DFT results

Formula & Space group & System & Theory & Remark & Surface formation energy [J/m²] \\
\hline
ScInS$_2$ (scandium indium sulfide) & P6$_3$/mmc, No. 194 & (11$\bar{2}$0) face, thickness t = 5.5 Å & PBEsol & - & 0.73 \\
Ac$_2$MgZrTe$_6$ (actinium magnesium zirconium telluride) & P2$_1$/c, No. 14 & (11$\bar{1}$) face & r2SCAN+rVV10 & - & 0.62 \\
rock-salt ZnO & Fm$\bar{3}$m, No. 225 & (110) face, thickness t = 4.5 Å & MACE-MPA-0 (machine-learned potential) & - & 1.56 \\
LaTh$_2$Sb$_3$Te & Cc, No. 9 & (110) face & r2SCAN+rVV10 & - & 1.03 \\
VH$_2$ (vanadium hydride) & I4/mmm, No. 139 & (101) face, outermost layer H, subsurface V & r²SCAN & - & 1.00 \\
Y$_{16}$PdAl$_{15}$O$_{48}$ (yttrium palladium aluminum oxide) & P$\bar{1}$, No. 2 & (102) face & PBEsol & - & 1.55 \\
SrBr$_2$·H$_2$O & Pnma, No. 62 & (100) face, outermost layer Br, subsurface BrH & r²SCAN & - & 0.12 \\
Sr$_5$Mn$_2$N$_6$ (strontium manganese nitride) & C2/c, No. 15 & (11$\bar{1}$) face, outermost layer Sr (out of SrN), subsurface N (out of SrN) and Sr & r²SCAN & - & 0.80 \\
HfNbN$_2$ (hafnium niobium nitride) & P4/mmm, No. 123 & (210) face & r2SCAN+rVV10 & - & 2.19 \\
La$_2$Ni$_2$S (lanthanum nickel sulfide) & R$\bar{3}$m, No. 166 & (0001) face, non-spin-polarized & PBEsol & - & 1.10 \\
CuTe$_2$ (copper telluride) & Pa$\bar{3}$, No. 205 & (302) face & LDA & perhaps lowered by a distortion & 0.47 \\
intermetallic Pt$_3$Pd & P6$_3$/mmc, No. 194 & (0001) face, thickness t = 4.6 Å & r2SCAN+SOC & - & 1.48 \\